Task: estimate the PET-MAD, on a structure that it relaxed and DFT didn't result for a (100) slab of ErNiPb in F-43m.
Answer: MLIP adsorption energy E_ads of C at the MLIP-relaxed geometry 2.97 eV, E_ads(CH3) from MLIP relaxation -0.06 eV and adsorption energy difference E_ads(C) − E_ads(CH3) from MLIP relaxations 3.03 eV

Q: What does PET-MAD, on a structure that it relaxed and DFT didn't give for a (0001) slab of TaIrPd2 in R-3m?
A: The MLIP adsorption energy E_ads of C at the MLIP-relaxed geometry is 3.12 eV, the MLIP adsorption energy E_ads of O at the MLIP-relaxed geometry is -0.87 eV and the E_ads(C) − E_ads(O) (MLIP relaxation and energies) is 3.99 eV.